First-principles data

According to PBEsol+DMFT, hexagonal NaNi<sub>2</sub>Ga in P6<sub>3</sub>/mmc has a Sommerfeld coefficient γ of 7.260 mJ/(mol K²).

At the r²SCAN level, Pd2InSe3 in P-3m1 shows an E above hull of 54 meV atom⁻¹, an atomisation energy per atom of 3.49 eV atom⁻¹, a total DOS at the Fermi energy of 0.39 per eV per atom, a band-structure Sommerfeld coefficient γ<sub>band</sub> of 5.52 mJ/(mol K²) and a mass per unit volume of 7.38 g/cm^3.

According to PBEsol+DMFT, tetragonal TaCoIr<sub>2</sub> in I-4m2 has a Sommerfeld coefficient γ of 9.852 mJ/(mol K²).

According to PBEsol+DMFT, tetragonal La<sub>2</sub>Pd<sub>2</sub>PBiO<sub>2</sub> in P4mm (at 5 GPa) has a Sommerfeld coefficient γ of 7.616 mJ/(mol K²).